Simulation summary

AsS2 (P21) by r²SCAN + SOC -> undoped conductivity over relaxation time (best conducting, 900 K) 0.0021 ×10¹⁸ per Ω m s, undoped conductivity over relaxation time (second, 900 K) 0.00049 ×10¹⁸ per Ω m s, undoped conductivity over relaxation time (third, 900 K) 0.00025 ×10¹⁸ per Ω m s
AgVTeO6 (P-31c) by HSE06 + SOC -> undoped conductivity over relaxation time (a, 600 K) 0.00037 ×10¹⁸ per Ω m s, undoped conductivity over relaxation time (a, 900 K) 0.021 ×10¹⁸ per Ω m s, undoped conductivity over relaxation time (c, 600 K) 0.00014 ×10¹⁸ per Ω m s, undoped conductivity over relaxation time (c, 900 K) 0.0072 ×10¹⁸ per Ω m s
2H delafossite copper(I) gallium oxide by r²SCAN + SOC (remark: The undoped crystal's own electrons and holes change the coefficient by 10 μV/K or more up to 10¹⁸ per cm³ at 900 K, and the second set's often at heavier doping and lower temperature too. Those values hang on the gap, and on giving electrons and holes the same relaxation time. r2SCAN usually makes a gap too narrow. HSE06 gives these bands a gap of 2.44 eV) -> undoped conductivity over relaxation time (a, 900 K) 0.0067 ×10¹⁸ per Ω m s, undoped conductivity over relaxation time (c, 900 K) 0.0081 ×10¹⁸ per Ω m s
AlTaS4 (P2/m) by HSE06 + SOC -> undoped conductivity over relaxation time (third, 300 K) 1.3e-05 ×10¹⁸ per Ω m s, undoped conductivity over relaxation time (third, 600 K) 0.011 ×10¹⁸ per Ω m s, undoped conductivity over relaxation time (third, 900 K) 0.14 ×10¹⁸ per Ω m s
BaAs2 (Pc) by HSE06 + SOC -> undoped conductivity over relaxation time (best conducting, 600 K) 0.0040 ×10¹⁸ per Ω m s, undoped conductivity over relaxation time (best conducting, 900 K) 0.098 ×10¹⁸ per Ω m s, undoped conductivity over relaxation time (second, 600 K) 0.0020 ×10¹⁸ per Ω m s, undoped conductivity over relaxation time (second, 900 K) 0.046 ×10¹⁸ per Ω m s, undoped conductivity over relaxation time (third, 600 K) 0.0018 ×10¹⁸ per Ω m s, undoped conductivity over relaxation time (third, 900 K) 0.038 ×10¹⁸ per Ω m s
bismuth sulphide (C2/m) by r²SCAN + SOC (remark: The undoped crystal's own electrons and holes change the coefficient by 10 μV/K or more up to 10¹⁹ per cm³ at 600 K and up to 10²⁰ at 900 K, and the second set's often at heavier doping and lower temperature too. Those values, of which some even have their sign reversed, hang on the gap, and on giving electrons and holes the same relaxation time. r2SCAN usually makes a gap too narrow. HSE06 gives these bands a gap of 0.62 eV) -> undoped conductivity over relaxation time (300 K) 0.00073 ×10¹⁸ per Ω m s, undoped conductivity over relaxation time (600 K) 0.097 ×10¹⁸ per Ω m s, undoped conductivity over relaxation time (900 K) 0.61 ×10¹⁸ per Ω m s
Bi2Te2S (P21/m) by HSE06 + SOC -> undoped conductivity over relaxation time (300 K) 0.14 ×10¹⁸ per Ω m s, undoped conductivity over relaxation time (600 K) 2.0 ×10¹⁸ per Ω m s, undoped conductivity over relaxation time (900 K) 6.5 ×10¹⁸ per Ω m s
BaCaGe (Pnma) by HSE06 + SOC -> undoped conductivity over relaxation time (a, 600 K) 0.0066 ×10¹⁸ per Ω m s, undoped conductivity over relaxation time (a, 900 K) 0.098 ×10¹⁸ per Ω m s, undoped conductivity over relaxation time (b, 600 K) 0.016 ×10¹⁸ per Ω m s, undoped conductivity over relaxation time (b, 900 K) 0.25 ×10¹⁸ per Ω m s, undoped conductivity over relaxation time (c, 600 K) 0.0064 ×10¹⁸ per Ω m s, undoped conductivity over relaxation time (c, 900 K) 0.099 ×10¹⁸ per Ω m s
LaAuSb2 (P4/nmm) by r²SCAN + SOC (remark: The undoped crystal's own electrons and holes change the coefficient by 10 μV/K or more up to 10²¹ per cm³ at 300 K, up to 10²¹ at 600 K and up to 10²¹ at 900 K, and the second set's often at heavier doping and lower temperature too. Those values, of which some even have their sign reversed, hang on the overlap, and on giving electrons and holes the same relaxation time. r2SCAN can close a real gap. HSE06 gives these bands no gap) -> undoped conductivity over relaxation time (a, 300 K) 530 ×10¹⁸ per Ω m s, undoped conductivity over relaxation time (a, 600 K) 520 ×10¹⁸ per Ω m s, undoped conductivity over relaxation time (a, 900 K) 510 ×10¹⁸ per Ω m s, undoped conductivity over relaxation time (c, 300 K) 36 ×10¹⁸ per Ω m s, undoped conductivity over relaxation time (c, 600 K) 38 ×10¹⁸ per Ω m s, undoped conductivity over relaxation time (c, 900 K) 40 ×10¹⁸ per Ω m s
Sb4Se3 (R-3m) by r²SCAN + SOC (remark: The undoped crystal's own electrons and holes change the coefficient by 10 μV/K or more up to 10¹⁹ per cm³ at 300 K, up to 10²⁰ at 600 K and up to 10²⁰ at 900 K, and the second set's often at heavier doping and lower temperature too. Those values, of which some even have their sign reversed, hang on the gap, and on giving electrons and holes the same relaxation time. r2SCAN usually makes a gap too narrow. HSE06 gives these bands a gap of 0.04 eV) -> undoped conductivity over relaxation time (300 K) 1.6 ×10¹⁸ per Ω m s, undoped conductivity over relaxation time (600 K) 6.8 ×10¹⁸ per Ω m s, undoped conductivity over relaxation time (900 K) 14 ×10¹⁸ per Ω m s
Y2MgTe4 (C2/m) by r²SCAN + SOC (remark: The undoped crystal's own electrons and holes change the coefficient by 10 μV/K or more up to 10¹⁸ per cm³ at 900 K, and the second set's often at heavier doping and lower temperature too. Those values hang on the gap, and on giving electrons and holes the same relaxation time. r2SCAN usually makes a gap too narrow. HSE06 gives these bands a gap of 1.25 eV) -> undoped conductivity over relaxation time (best conducting, 600 K) 0.00058 ×10¹⁸ per Ω m s, undoped conductivity over relaxation time (best conducting, 900 K) 0.032 ×10¹⁸ per Ω m s, undoped conductivity over relaxation time (second, 600 K) 0.00043 ×10¹⁸ per Ω m s, undoped conductivity over relaxation time (second, 900 K) 0.022 ×10¹⁸ per Ω m s, undoped conductivity over relaxation time (third, 600 K) 0.00025 ×10¹⁸ per Ω m s, undoped conductivity over relaxation time (third, 900 K) 0.012 ×10¹⁸ per Ω m s
α-moly disilicide by r²SCAN + SOC (remark: The undoped crystal's own electrons and holes change the coefficient by 10 μV/K or more up to 10²¹ per cm³ at 300 K, up to 10²¹ at 600 K and up to 10²¹ at 900 K, and the second set's often at heavier doping and lower temperature too. Those values hang on the overlap, and on giving electrons and holes the same relaxation time. HSE06 gives these bands no gap) -> undoped conductivity over relaxation time (a, 300 K) 93 ×10¹⁸ per Ω m s, undoped conductivity over relaxation time (a, 600 K) 93 ×10¹⁸ per Ω m s, undoped conductivity over relaxation time (a, 900 K) 94 ×10¹⁸ per Ω m s, undoped conductivity over relaxation time (c, 300 K) 140 ×10¹⁸ per Ω m s, undoped conductivity over relaxation time (c, 600 K) 140 ×10¹⁸ per Ω m s, undoped conductivity over relaxation time (c, 900 K) 140 ×10¹⁸ per Ω m s